DFT results

Calculations on CaZnAsI in P-3m1 with rev-vdW-DF2 yield a cell volume per atom of 27.3 Å3/atom.
With DFT-r2SCAN, we obtain for ZrGeTe3Se in P21/m a mass density of 5.60 g/cm³, a decomposition energy (negative if stable) of 21 meV per atom and a cohesive energy of the solid of 3.84 eV/atom.